MoPt2 (space group I4/mmm) by r²SCAN => electrons per atom (filled shells, Mo 4d) 5.1, band centre from the Fermi level (filled shells, Mo 4d) -3.23 eV, electrons per atom (filled shells, Pt 5d) 8.9, band centre from the Fermi level (filled shells, Pt 5d) -4.02 eV
iridium (space group R-3m) by r²SCAN => electrons per atom (filled shells, Ir 5d) 7.8, band centre from the Fermi level (filled shells, Ir 5d) -4.06 eV
Cs2BiWO4(PO4) (space group Ibca) by r²SCAN => electrons per atom (filled shells, W 5d) 3.2, band centre from the valence band top (filled shells, W 5d) -3.65 eV, electrons per atom (filled shells, P 3p) 1.0, band centre from the valence band top (filled shells, P 3p) -4.56 eV, electrons per atom (filled shells, O 2p) 5.0, band centre from the valence band top (filled shells, O 2p) -2.27 eV
AmCe6O12 (space group R-3) by r2SCAN+U => electrons per atom (filled shells, Am 5f) 6.1, band centre from the Fermi level (filled shells, Am 5f) -1.18 eV, electrons per atom (filled shells, O 2p) 4.7, band centre from the Fermi level (filled shells, O 2p) -3.79 eV
AuCa3 (space group Cmcm) by r²SCAN => electrons per atom (filled shells, Au 5d) 9.9, band centre from the Fermi level (filled shells, Au 5d) -4.86 eV
MnSn2F11 (space group C2) by r2SCAN+U => electrons per atom (filled shells, Mn 3d) 4.7, band centre from the valence band top (filled shells, Mn 3d) -3.45 eV, electrons per atom (filled shells, Sn 5s) 0.5, band centre from the valence band top (filled shells, Sn 5s) -7.07 eV, electrons per atom (filled shells, Sn 5p) 0.7, band centre from the valence band top (filled shells, Sn 5p) -4.60 eV
CeCu6O8Br (space group Fm-3m) by r²SCAN => electrons per atom (filled shells, O 2p) 5.0, band centre from the Fermi level (filled shells, O 2p) -4.13 eV, electrons per atom (filled shells, Br 4p) 5.7, band centre from the Fermi level (filled shells, Br 4p) -2.34 eV
LiAgGaBr5 (space group C2/c) by r2SCAN+rVV10 => electrons per atom (filled shells, Ag 4d) 9.9, band centre from the valence band top (filled shells, Ag 4d) -1.82 eV, electrons per atom (filled shells, Ga 4s) 1.0, band centre from the valence band top (filled shells, Ga 4s) -7.69 eV, electrons per atom (filled shells, Ga 4p) 1.6, electrons per atom (filled shells, Br 4p) 5.4
Ru3CrSc2 (space group P63/mmc) by r²SCAN => electrons per atom (filled shells, Sc 3d) 1.8, band centre from the Fermi level (filled shells, Sc 3d) -2.03 eV, electrons per atom (filled shells, Cr 3d) 5.0, band centre from the Fermi level (filled shells, Cr 3d) -2.07 eV, electrons per atom (filled shells, Ru 4d) 7.3, band centre from the Fermi level (filled shells, Ru 4d) -2.73 eV
Ni2PdSi (space group Cmcm) by r²SCAN => electrons per atom (filled shells, Ni 3d) 8.9, band centre from the Fermi level (filled shells, Ni 3d) -1.89 eV, electrons per atom (filled shells, Pd 4d) 9.3, band centre from the Fermi level (filled shells, Pd 4d) -3.45 eV, electrons per atom (filled shells, Si 3p) 3.0, band centre from the Fermi level (filled shells, Si 3p) -4.70 eV
Bi5Sb3 (space group Cm) by r2SCAN+rVV10 => electrons per atom (filled shells, Bi 6s) 1.9, band centre from the Fermi level (filled shells, Bi 6s) -11.02 eV, electrons per atom (filled shells, Bi 6p) 3.0, band centre from the Fermi level (filled shells, Bi 6p) -2.96 eV, electrons per atom (filled shells, Sb 5s) 1.8, band centre from the Fermi level (filled shells, Sb 5s) -9.12 eV
SnZnAu4La2 (space group P-3m1) by r²SCAN => electrons per atom (filled shells, Zn 3d) 10, band centre from the Fermi level (filled shells, Zn 3d) -7.47 eV, electrons per atom (filled shells, Sn 5s) 1.5, band centre from the Fermi level (filled shells, Sn 5s) -7.30 eV, electrons per atom (filled shells, Sn 5p) 3.0, band centre from the Fermi level (filled shells, Sn 5p) -2.60 eV